Cs2CrClBr5 (I4mm), -2.4% biaxial strain in the (001) plane by PET-OMat-S (machine-learned potential) => volume 35.1 Å³ per atom
orthorhombic Ti₂NbNi₃Cu₃Al₃ (Imm2) by PBEsol => volume 13.0 Å³ per atom